First-principles data

crystal; space group; theory; result
Mg4GeBiI; P-3m1; r2SCAN+rVV10; unit-cell volume (Z = 2) 375.2 Å³
Th(SeO3)2; C2/m; r2SCAN+rVV10; "cell volume V (18 atoms) 351.2 Å³; volume per atom 19.51 Å³"
TlSe-type InGaTe2; -; DFT-LDA; "volume of the conventional unit cell 442.0 Å³; number of formula units Z 4; volume per atom 27.63 Å³"
NbAu2; P6/mmm; PET-MAD-S 1.6 (machine-learned potential); conventional cell volume (3 atoms) 51.77 Å³
Mg3ZnIn2; P4/mmm; DFT-LDA; "unit cell volume 123.7 Å³; number of formula units Z 1"
Ba3GeO; Pm-3m; DFT (PBEsol); "cell volume 152.0 Å³; number of formula units Z 1"
LaH2I; R-3m; rVV10; unit cell volume (hexagonal axes, Z = 6) 503.8 Å³
Sn4S2TeSe; Pm; r2SCAN+rVV10; "unit cell volume 219.8 Å³; number of atoms in the cell 8"